crystal & space group & system & functional & remark & result & observed \\
\hline
Sn8Si4TeSe5S10 & P1 & - & DFT-r2SCAN & - & mass density 4.18 g/cm3; decomposition energy (negative if stable) 42 meV/atom; cohesive energy 3.72 eV atom⁻¹ & - \\
Ti$_{2}$Ta$_{4}$Ge$_{2}$C$_{3}$N & No. 166 & - & DFT-r2SCAN & - & mass density 11.02 g/cm3; cohesive energy 7.21 eV atom⁻¹; DOS at the Fermi level 0.504 per eV per atom & - \\
Ag3CuS2 & I41/amd & - & DFT-r2SCAN & - & mass density 6.82 g/cm3 & density = 6.76 g/cm³ (jalpaite) \\
Zn$_{2}$Ge$_{3}$O$_{8}$ & No. 212 & - & DFT-r2SCAN & - & mass density 5.71 g/cm3; decomposition energy (negative if stable) 5 meV/atom; cohesive energy 4.65 eV atom⁻¹ & density = 5.72 g/cm³ (ordered spinel, X-ray density) \\
In3Al2N5 & P21 & - & DFT-r2SCAN & - & mass density 5.88 g/cm3; decomposition energy (negative if stable) 16 meV/atom; cohesive energy 4.53 eV atom⁻¹ & - \\
TiFe2Ga & Fm-3m & -1.5% biaxial strain in the (001) plane & DFT-r2SCAN & - & mass density 7.979 g/cm3; average nearest-neighbour interatomic distance 2.494 Å; d$_{min}$(Ti–first shell) 2.494 Å; maximum first-shell Ti–neighbour separation r$_{max}$ 2.494 Å; perpendicular strain ε$_{⊥}$ along the (001) normal -1.346 % & - \\
amorphous Zr74La20Y6 oxide & - & - & r²SCAN+rVV10 & a learned potential made the glass & ρ 5.624 g/cm3; Young's modulus E 122.647 GPa; average cation CN 6.589; bond length averaged over all bonds 2.220 Å; ΔE$_{form}$ -3.710 eV atom⁻¹ & - \\
face-centered cubic Tl & - & - & DFT-r2SCAN & - & mass density 11.4 g/cm3 & Tl (hcp, P63/mmc): density = 11.85 g/cm³ (298 K) \\
Ba$_{8}$Ag$_{2}$As & No. 8 & - & DFT-r2SCAN & - & mass density 4.25 g/cm3 & - \\
Pb16Zr12Ti3OsO48 & P1 & - & DFT-r2SCAN & - & mass density 8.08 g/cm3; cohesive energy 5.97 eV atom⁻¹ & - \\
CsNi$_{3}$In$_{4}$ & No. 166 & - & r²SCAN+rVV10 & - & mass density 6.92 g/cm3; decomposition energy (negative if stable) 28 meV/atom; cohesive energy 3.47 eV atom⁻¹; DOS at the Fermi level 0.68 per eV per atom & - \\
LiY & No. 147 & - & DFT-r2SCAN & - & mass density 2.89 g/cm3; decomposition energy (negative if stable) 15 meV/atom; cohesive energy 2.83 eV atom⁻¹; DOS at the Fermi level 0.69 per eV per atom & - \\
Li$_{2}$IrO$_{3}$ & No. 12 & - & DFT-r2SCAN & - & mass density 7.86 g/cm3; decomposition energy (negative if stable) 20 meV/atom & - \\
antiperovskite Sc$_{3}$InC & No. 221 & - & r²SCAN+rVV10 & - & mass density 4.67 g/cm3; decomposition energy (negative if stable) -178 meV/atom; cohesive energy 5.43 eV atom⁻¹; DOS at the Fermi level 0.07 per eV per atom & - \\
Bi$_{2}$Se & No. 164 & - & r²SCAN+rVV10 & - & mass density 8.63 g/cm3; decomposition energy (negative if stable) 13 meV/atom; cohesive energy 2.83 eV atom⁻¹; DOS at the Fermi level 0.10 per eV per atom & - \\
W5B2S & I4/mcm & - & DFT-r2SCAN & - & mass density 16.22 g/cm3; decomposition energy (negative if stable) 418 meV/atom; cohesive energy 6.85 eV atom⁻¹; DOS at the Fermi level 0.58 per eV per atom & - \\
HgSe & No. 160 & - & DFT-r2SCAN & - & mass density 7.849 g/cm3; average nearest-neighbour interatomic distance 2.677 Å; cell length a 4.374 Å; lattice constant c 64.26 Å; mean bond length between the Hg site and its 4 nearest neighbours 2.678 Å & HgSe (tiemannite, F-43m): density = 8.239 g/cm³ (calculated from X-ray cell) \\
Zr$_{2}$ZnAs & No. 11 & - & DFT-r2SCAN & - & mass density 7.22 g/cm3; decomposition energy (negative if stable) 39 meV/atom; cohesive energy 4.78 eV atom⁻¹; DOS at the Fermi level 0.44 per eV per atom & - \\
LaNb3O9 & C2/m & - & r²SCAN+rVV10 & - & mass density 5.10 g/cm3; decomposition energy (negative if stable) 38 meV/atom; cohesive energy 7.01 eV atom⁻¹ & - \\
LiMn2Te3 & Imm2 & - & DFT-r2SCAN & - & mass density 4.46 g/cm3; decomposition energy (negative if stable) 95 meV/atom; cohesive energy 3.08 eV atom⁻¹; DOS at the Fermi level 0.39 per eV per atom & - \\
CdBiSbF$_{8}$ & No. 8 & - & r²SCAN+D3(BJ) & - & mass density 5.876 g/cm3; average nearest-neighbour interatomic distance 2.112 Å; b 7.284 Å; β angle of the conventional unit cell 109.1 deg; mean bond length between the Cd site and its 6 nearest neighbours 2.225 Å & - \\
CsSr2GdSn12O16 & P3 & - & DFT-r2SCAN & - & mass density 5.81 g/cm3; decomposition energy (negative if stable) 98 meV/atom; cohesive energy 4.67 eV atom⁻¹ & - \\
a-Se$_{0.64}$In$_{0.2}$Ge$_{0.1}$As$_{0.06}$ & - & - & r²SCAN+rVV10 & a learned potential made the glass & ρ 4.94 g/cm3 & - \\
Ga$_{2}$RuO$_{7}$ & No. 14 & - & r²SCAN+rVV10 & - & mass density 5.34 g/cm3; decomposition energy (negative if stable) 49 meV/atom; cohesive energy 4.68 eV atom⁻¹ & - \\
Al$_{3}$AsS$_{3}$ & No. 156 & - & r²SCAN+rVV10 & - & mass density 2.94 g/cm3; decomposition energy (negative if stable) 93 meV/atom; cohesive energy 4.34 eV atom⁻¹ & - \\
NbSi & No. 225 & - & DFT-r2SCAN & - & mass density 5.92 g/cm3; cohesive energy 5.79 eV atom⁻¹; DOS at the Fermi level 0.63 per eV per atom & - \\
HfNb$_{2}$Al & No. 123 & - & DFT-r2SCAN & elastically unstable & mass density 8.85 g/cm3 & - \\
La$_{3}$Ag$_{2}$Ga & No. 123 & - & DFT-r2SCAN & - & mass density 7.08 g/cm3 & - \\
PrZn$_{8}$Ti$_{7}$F$_{48}$ & No. 148 & - & DFT-r2SCAN & - & mass density 3.74 g/cm3; decomposition energy (negative if stable) 37 meV/atom; DOS at the Fermi level 0.23 per eV per atom & - \\
MgPtCl$_{4}$ & No. 65 & - & DFT-r2SCAN & - & mass density 3.77 g/cm3; decomposition energy (negative if stable) 162 meV/atom; cohesive energy 3.31 eV atom⁻¹ & - \\
Y3MnCo8 & R3m & - & DFT-r2SCAN & - & mass density 7.44 g/cm3; decomposition energy (negative if stable) 52 meV/atom; cohesive energy 4.55 eV atom⁻¹; DOS at the Fermi level 0.82 per eV per atom & - \\
Y$_{5}$AsTe$_{4}$ & No. 139 & - & r²SCAN+rVV10 & - & mass density 6.07 g/cm3; decomposition energy (negative if stable) 35 meV/atom; cohesive energy 5.09 eV atom⁻¹; DOS at the Fermi level 0.40 per eV per atom & - \\